Simulation summary

SevenNet-l3i5 (machine-learned potential) predicts that Pt8GeSi7 (Pm) has a volume of the unit cell of 250.0 Å³ and a number of formula units Z of 1.

vdW-DF3-opt2 predicts that In4Ga2Sb3As3 (P3m1) has a volume of the unit cell of 362.6 Å³, a number of atoms in the cell of 12 and a volume per atom of 30.22 Å³.

DFT (r2SCAN) predicts that La$_3$Ag$_8$Al$_3$ (C2/m) has a cell volume V (28 atoms) of 602.8 Å³.

DFT-PBE gives Zr$_3$PdPt$_2$Sn$_3$ (P3m1) a cell volume (Z = 1) of 197.0 Å³.

DFT (r2SCAN) gives Hf$_5$Zr$_2$N$_2$ (C2/m) a cell volume V of 327.1 Å³ and a number of formula units Z of 2.

AM05 gives GaAuBi$_2$ (R3m) a volume of the unit cell (hexagonal axes, Z = 3) of 382.5 Å³.

r²SCAN+rVV10 gives Pb$_2$HfO$_4$ (Pbam) a cell volume of 490.8 Å³ and a number of atoms in the cell of 28.

SevenNet-l3i5+D3(BJ) (machine-learned potential) predicts that B8 beryllium selenide has a unit cell volume (Z = 2) of 56.92 Å³.

PET-OMAD-S (machine-learned potential) predicts that TiW$_6$ (R$\bar{3}$) has a cell volume V (hexagonal axes) of 328.7 Å³ and a number of atoms in the cell of 21.

DFT (r2SCAN) gives ZrNbCu (P4/nmm) a volume of the conventional unit cell (Z = 2) of 105.1 Å³.

PET-OMat-S (machine-learned potential) gives Ni$_2$AgAl$_3$ (P4/mmm) a volume of the conventional unit cell of 80.94 Å³ and a number of atoms in the cell of 6.

DFT-PBE gives CuSn$_3$ (Pm$\bar{3}$m) a unit-cell volume (4 atoms) of 97.75 Å³ and a volume per atom of 24.44 Å³.